Calculated properties

Within DFT-PBEsol, Au2In2Sb (space group P-3m1, no. 164) is found to have a unit cell volume (Z = 1) of 117.6 Å³.
Within SevenNet-0 (machine-learned potential), Al2GaP3O12 (space group C2, no. 5) is found to have a volume of the unit cell (Z = 2) of 494.1 Å³.
ZrTa3Si4 (space group Pmm2, no. 25) was studied in DFT (LDA) (remark: doubtful: it relaxed to a cell whose proportions differ from the given one's by over 8%), where its unit-cell volume (Z = 1) equals 125.5 Å³ and its volume per atom equals 15.68 Å³.
Within DFT-PBE, NaIr4B4 (space group P42/n, no. 86) is found to have a cell volume V of 228.6 Å³ and a number of atoms in the cell of 18.
Within DFT-r2SCAN, TiVO3 (space group R3c) (remark: doubtful) is found to have a cell volume V (hexagonal axes) of 310.1 Å³ and a number of atoms in the cell of 30.
Within DFT-PBEsol, ordered Al0.75In0.25P0.5As0.5 (space group Pmm2, no. 25) is found to have a volume of the unit cell (8 atoms) of 182.6 Å³ and a volume per atom of 22.82 Å³.
Within Stillinger-Weber (force field), zinc-blende CdTe (space group F-43m) is found to have a conventional cell volume of 275.4 Å³ and a number of formula units Z of 4.
Within PET-OMat-S (machine-learned potential), LiTl2TiCl6 (space group P-3m1, no. 164) is found to have a unit cell volume of 270.1 Å³, a number of formula units Z of 1 and a volume per atom of 27.01 Å³.
Within DFT-r2SCAN, Mn2Co3Pt3 (space group Pmm2, no. 25) (remark: doubtful: it relaxed to a cell whose proportions differ from the given one's by over 8%) is found to have a unit cell volume (Z = 1) of 108.6 Å³ and a volume per atom of 13.57 Å³.
Within DFT-PBE, CaGe2 (space group P-3m1, no. 164) is found to have a unit cell volume of 71.22 Å³ and a number of atoms in the cell of 3.
Within DFT-PBE, geikielite (MgTiO3) is found to have a unit cell volume (hexagonal axes) of 316.1 Å³ and a number of atoms in the cell of 30.
Within HSE06+D3, Bi4SeSTe4 (space group Pm, no. 6) is found to have a unit cell volume of 324.6 Å³ and a number of formula units Z of 1.
Zr4AlSn (space group I422) was studied in DFT-PBEsol, where its conventional cell volume (12 atoms) equals 255.4 Å³.
GaAl2P3 (space group P63mc, no. 186) was studied in PET-OMat-S (machine-learned potential), where its cell volume equals 250.7 Å³ and its number of atoms in the cell equals 12.
RbBa2Ta3O10 (space group I4mm, no. 107) was studied in DFT-r2SCAN, where its unit-cell volume equals 513.3 Å³ and its number of formula units Z equals 2.
SrPdS (space group I41md, no. 109) was studied in DFT-PBEsol, where its unit cell volume (12 atoms) equals 251.1 Å³ and its volume per atom equals 20.92 Å³.
Within DFT-r2SCAN, BeTiN2 (space group P3m1) is found to have a unit cell volume (4 atoms) of 35.40 Å³.
Mg2ZnTeSe2 (space group Imm2, no. 44) was studied in r2SCAN+rVV10, where its unit cell volume (Z = 2) equals 322.9 Å³.
TaMoN2 (space group P-6m2, no. 187) was studied in DFT-PBE, where its cell volume V (4 atoms) equals 42.39 Å³ and its volume per atom equals 10.60 Å³.
Within MACE-MPA-0 (machine-learned potential), WPd2Cu (space group Fmmm, no. 69) is found to have a unit cell volume of 229.3 Å³ and a number of atoms in the cell of 16.
Within vdW-DF3-opt1, Mg5HgS2Se2Te2 (space group P1, no. 1) is found to have a unit-cell volume (Z = 1) of 329.6 Å³ and a volume per atom of 27.47 Å³.
ReRu2Sb (space group I4/mmm) was studied in DFT-PBEsol, where its cell volume V equals 122.3 Å³ and its number of atoms in the cell equals 8.
Within DFT-r2SCAN, Ti5CoSb2 (space group I4/mcm, no. 140) is found to have a conventional cell volume of 553.9 Å³ and a number of atoms in the cell of 32.
Within r2SCAN+rVV10, tolbachite (CuCl2) is found to have a unit cell volume of 127.2 Å³ and a number of formula units Z of 2.